{"formula": "film of InGaAs2(100) (P-4m2) [zincblende (110)] on CdS(110) (F-43m)", "xc": "r2SCAN+rVV10", "work of interfacial separation [J/m2]": 1.31, "shortest film–substrate distance [Å]": 2.54, "interface dipole (ID) [eV]": -0.330}